Simulation summary

Within r²SCAN, vanadium hemicarbide [Pnma, no. 62] is found to have an elastic shear modulus of 133 GPa, a Young's modulus (Y) of 339 GPa, a ν of 0.27, a D_calc of 5.85 g/cm3, a modulus of hydrostatic compression of 245 GPa and a universal anisotropy index A^U of 0.49. Measurements on V2C (Fe2N type, P63/mmc) find a density of 5750 kg/m³.
TiTa₆C₃S₆ [C2/m, no. 12] was studied in r²SCAN, where its elastic shear modulus equals 89.1 GPa, its Young's modulus (Y) equals 215 GPa, its ν equals 0.21, its D_calc equals 9.10 g/cm3, its modulus of hydrostatic compression equals 119 GPa and its universal anisotropy index A^U equals 0.26.
Y₅Pd₂ [C2/c, no. 15] was studied in r²SCAN, where its elastic shear modulus equals 13 GPa and its Young's modulus (Y) equals 36 GPa.
Ge₂VO₆ [P4₂/mnm, no. 136] was studied in r²SCAN+U, where its elastic shear modulus equals 149 GPa and its Young's modulus (Y) equals 374 GPa.
Within r²SCAN, BaMg₂AgSi [I4mm, no. 107] is found to have an elastic shear modulus of 27.1 GPa, a Young's modulus (Y) of 68.1 GPa, a ν of 0.26, a D_calc of 4.23 g/cm3, a modulus of hydrostatic compression of 46.5 GPa and a universal anisotropy index A^U of 0.26.
Mg₄InSn₃ [Pmmm, no. 47] was studied in r²SCAN, where its elastic shear modulus equals 13.2 GPa, its Young's modulus (Y) equals 36.4 GPa, its ν equals 0.38, its D_calc equals 5.07 g/cm3, its modulus of hydrostatic compression equals 49.9 GPa and its universal anisotropy index A^U equals 1.5.
gamma-SrRh₂As₂ was studied in r²SCAN, where its elastic shear modulus equals 33 GPa and its Young's modulus (Y) equals 88 GPa.
Within r²SCAN, Rb2Mg2(SO4)3 [P213] is found to have an elastic shear modulus of 41 GPa and a Young's modulus (Y) of 101 GPa.
CsCa3SiAs [P4/nmm] was studied in r²SCAN, where its elastic shear modulus equals 17 GPa and its Young's modulus (Y) equals 42 GPa.
Within r²SCAN, Hf₃Pd₁₂In [P4/mmm, no. 123] is found to have an elastic shear modulus of 84.3 GPa, a Young's modulus (Y) of 219 GPa, a ν of 0.30, a D_calc of 12.6 g/cm3, a modulus of hydrostatic compression of 184 GPa and a universal anisotropy index A^U of 0.29.
Within r²SCAN, Na₂MnCoH₆ [Fm3̄m, no. 225] is found to have an elastic shear modulus of 47 GPa and a Young's modulus (Y) of 115 GPa.
Within r²SCAN+U, Ba₃ScMo₂O₉ [Cm, no. 8] is found to have an elastic shear modulus of 95.2 GPa, a Young's modulus (Y) of 238 GPa, a ν of 0.25, a D_calc of 6.39 g/cm3, a modulus of hydrostatic compression of 157 GPa and a universal anisotropy index A^U of 0.02.